First-principles data

rVV10 predicts that PtV2Se6 (space group C2/m) has a conventional cell volume of 386.9 Å³, a number of atoms in the cell of 18 and a volume per atom of 21.50 Å³. PBEsol predicts that Ba2SrTi3O9 (space group Cmmm) has a unit cell volume of 368.1 Å³, a number of formula units Z of 2 and a volume per atom of 12.27 Å³. HSE12 gives Cu2In3Au2 intermetallic (space group No. 12) a cell volume V of 261.0 Å³ and a number of atoms in the cell of 14. vdW-DF-C09 predicts that Sn2GeSe6 (space group No. 148) has a cell volume V (hexagonal axes, 27 atoms) of 658.6 Å³. vdW-DF2 gives the titanium telluride Ti3Te2 (space group No. 139) a unit cell volume (Z = 2) of 249.9 Å³. rev-vdW-DF2 predicts that PtNi4Si5 (space group P4/mmm) has a volume of the unit cell of 119.6 Å³ and a number of formula units Z of 1. r2SCAN+D3(BJ) predicts that YMgAl4 (space group F-43m) has a volume of the conventional unit cell (24 atoms) of 458.6 Å³ and a volume per atom of 19.11 Å³. RPBE predicts that the lead nickel tin sulfide PbNi3SnS2 (space group No. 166) has a cell volume V (hexagonal axes, Z = 3) of 386.3 Å³. HSE06 gives CuGaSnSeS3 (space group No. 12) a unit cell volume of 564.2 Å³ and a number of atoms in the cell of 28. MACE-MPA-0 (machine-learned potential) gives vacancy-ordered double perovskite Rb2SnCl6 (space group Fm-3m) a volume of the conventional unit cell (36 atoms) of 1135 Å³ and a volume per atom of 31.53 Å³. MACE-MPA-0 (machine-learned potential) predicts that the thallium niobium bromide Tl2NbBr6 (space group No. 12) has a unit cell volume (Z = 2) of 632.5 Å³. r²SCAN gives Al4SiC4 (space group Pnma) a unit cell volume (36 atoms) of 402.1 Å³. r2SCAN+U gives the strontium titanium oxide SrTiO2 (space group No. 12) a unit cell volume of 943.4 Å³ and a number of formula units Z of 16. r²SCAN predicts that Ca6Ag2SbTe9 (space group No. 162) has a cell volume V of 559.1 Å³ and a number of formula units Z of 1. r2SCANh predicts that TiOCl (titanium(III) oxychloride) (space group No. 59) has a cell volume V (Z = 2) of 106.0 Å³ and a volume per atom of 17.67 Å³. PBEsol predicts that SrZnBi2 intermetallic (space group No. 139) has a volume of the unit cell (Z = 4) of 454.1 Å³ and a volume per atom of 28.38 Å³. PBEsol predicts that the lead silicide Pb5Si3 (space group No. 6) has a unit cell volume (8 atoms) of 256.6 Å³. r²SCAN gives the zirconium aluminum silicide ZrAlSi (space group No. 63) a cell volume V (Z = 4) of 210.4 Å³ and a volume per atom of 17.53 Å³. r²SCAN predicts that the lutetium magnesium aluminum oxide Lu4MgAl6O16 (space group No. 12) has a volume of the unit cell (54 atoms) of 650.7 Å³. LDA predicts that SiO2 (silica) (space group No. 12) has a unit cell volume of 144.4 Å³ and a number of formula units Z of 6. r²SCAN predicts that La3YCo2 intermetallic (space group No. 12) has a cell volume (Z = 4) of 688.1 Å³. r2SCAN+rVV10 gives the rubidium potassium gold phosphide Rb2KAu3P2 (space group No. 166) a unit-cell volume (hexagonal axes) of 669.8 Å³ and a number of atoms in the cell of 24. revPBE predicts that In6AlP5As2 (space group No. 160) has a unit-cell volume (hexagonal axes) of 1151 Å³, a number of atoms in the cell of 42 and a volume per atom of 27.41 Å³. PBEsol predicts that Pt2Ag5 intermetallic (space group No. 12) has a unit cell volume (14 atoms) of 224.7 Å³. PET-OMAD-S (machine-learned potential) predicts that Cd2Hg2SeTe3 (space group No. 42) has a unit cell volume of 1052 Å³ and a number of formula units Z of 4. r2SCAN+rVV10 predicts that the potassium copper tantalum sulfide K2CuTaS4 (space group No. 5) has a unit cell volume of 1229 Å³ and a number of formula units Z of 6. r²SCAN gives K3Y(AsO4)2 (space group No. 164) a conventional cell volume of 222.7 Å³ and a number of formula units Z of 1. r2SCAN+rVV10 predicts that Sc2Ge3S3Te3 (space group R3m) has a unit cell volume (hexagonal axes) of 825.5 Å³ and a number of formula units Z of 3. HSE06 predicts that chalcopyrite TlAgSe2 has a unit cell volume (16 atoms) of 469.3 Å³. PBEsol predicts that the lanthanum ruthenium germanide LaRu2Ge2 (space group No. 139) has a cell volume of 183.3 Å³, a number of formula units Z of 2 and a volume per atom of 18.33 Å³. SevenNet-0 (machine-learned potential) gives Pd2Au2Al intermetallic (space group No. 139) a unit cell volume (10 atoms) of 160.8 Å³. HSE06 predicts that the barium palladium hafnium oxide Ba4Pd2HfO8 (space group No. 119) has a volume of the conventional unit cell of 489.0 Å³ and a number of formula units Z of 2.